Computed values

According to MACE-MPA-0 (machine-learned potential), TaSi (space group P-6m2) (remark: doubtful: it relaxed to a cell whose proportions differ from the given one's by over 8%) has a volume of the conventional unit cell of 31.98 Å³ and a number of formula units Z of 1.
At the PET-MAD-S 1.6 (machine-learned potential) level, Ba8GeP8Sn3 (space group #1) shows a volume of the conventional unit cell (20 atoms) of 629.4 Å³ and a volume per atom of 31.47 Å³.
At the PET-OMat-S (machine-learned potential) level, V2FeW (space group P4/mmm) shows a volume of the conventional unit cell of 53.44 Å³ and a number of formula units Z of 1.
At the r2SCAN+U level, PdCrO2 (space group R-3m) shows a volume of the conventional unit cell (hexagonal axes) of 134.9 Å³ and a number of formula units Z of 3.
According to HSE06 hybrid DFT, hexagonal GaInO3 (space group #194) has a volume of the conventional unit cell (10 atoms) of 114.8 Å³.
According to r2SCAN meta-GGA, NbW2CN2 (space group Amm2) has a volume of the conventional unit cell (Z = 2) of 126.1 Å³.
According to WC, Ag3Au (space group #187) has a volume of the conventional unit cell of 68.08 Å³, a number of atoms in the cell of 4 and a volume per atom of 17.02 Å³.
At the MACE-MPA-0 (machine-learned potential) level, Pd4SeTe7 (space group #146) shows a volume of the conventional unit cell (hexagonal axes) of 880.9 Å³ and a number of formula units Z of 3.
According to r2SCAN meta-GGA, In2IrO6 (space group #136) has a volume of the conventional unit cell of 220.9 Å³, a number of atoms in the cell of 18 and a volume per atom of 12.27 Å³.
According to Tersoff (force field), ordered Ge0.125Si0.875 (space group #146) has a volume of the conventional unit cell (hexagonal axes) of 447.3 Å³, a number of atoms in the cell of 24 and a volume per atom of 18.64 Å³.
At the MACE-MPA-0 (machine-learned potential) level, Hf4O4Ti3Zr (space group #8) shows a volume of the conventional unit cell of 344.5 Å³ and a number of formula units Z of 2.
According to DFT (PBE), AsBiGeHg (space group #160) has a volume of the conventional unit cell (hexagonal axes) of 380.6 Å³ and a number of formula units Z of 3.
According to MACE-MPA-0 (machine-learned potential), C2SiTa2V (space group #107) has a volume of the conventional unit cell of 157.5 Å³, a number of formula units Z of 2 and a volume per atom of 13.12 Å³.
According to DFT (PBEsol), As2In2ORb2 (space group #12) has a volume of the conventional unit cell (14 atoms) of 379.6 Å³.
According to DFT (PBEsol), chalcopyrite AlCuS2 has a volume of the conventional unit cell of 289.5 Å³ and a number of atoms in the cell of 16.
According to DFT (PBE), CoRuSi4 (space group #166) has a volume of the conventional unit cell (hexagonal axes) of 251.4 Å³ and a number of atoms in the cell of 18.
According to r2SCAN meta-GGA, AuMgSb (space group #216) has a volume of the conventional unit cell (12 atoms) of 271.2 Å³.
According to r2SCAN+rVV10, BiCaCu (space group #194) has a volume of the conventional unit cell (Z = 2) of 146.2 Å³ and a volume per atom of 24.36 Å³.
According to MACE-MPA-0 (machine-learned potential), ScMnCo (space group Amm2) has a volume of the conventional unit cell of 333.4 Å³ and a number of formula units Z of 8.
According to Stillinger-Weber (force field), CdHgSSe (space group #156) has a volume of the conventional unit cell of 105.5 Å³ and a number of formula units Z of 1.
At the MACE-MPA-0 (machine-learned potential) level, tetrataenite (FeNi) shows a volume of the conventional unit cell (Z = 1) of 22.77 Å³.
According to r2SCAN meta-GGA, RhCo2Al4 (space group R-3m) has a volume of the conventional unit cell (hexagonal axes) of 279.3 Å³ and a number of atoms in the cell of 21.
At the r2SCAN+rVV10 level, NaCuInCl6 (space group C2) shows a volume of the conventional unit cell (18 atoms) of 423.2 Å³.
At the PBEsol+D3(BJ) level, SSeSr3Te (space group #10) shows a volume of the conventional unit cell of 355.9 Å³ and a number of formula units Z of 2.